Cd1 Pb6 Se7 (I4/mmm, #139) was studied in r2SCAN, where its unit-cell volume (Z = 2) equals 804.2 Å³. O6 Pb1 Sr2 Ti1 (Fm-3m, #225) was studied in MACE-MPA-0 (machine-learned potential), where its unit-cell volume (40 atoms) equals 555.6 Å³ and its volume per atom equals 13.89 Å³.